Fe2ScSbS5 (space group P21/c)
functional: r2SCAN+rVV10
net magnetic moment per formula unit: 0.00 μB

Cd2ZnSe2S (space group Cm)
functional: DFT-r2SCAN
magnetic moment: 0.00 μB per formula unit

PtV2SnS8 (space group P2/m)
functional: DFT (LDA)
remark: another spin order may be lower
net magnetic moment: 1.76 μB per formula unit

Li2CoO2F (space group Cm)
functional: r2SCAN+U
total magnetic moment: 0.00 μB per formula unit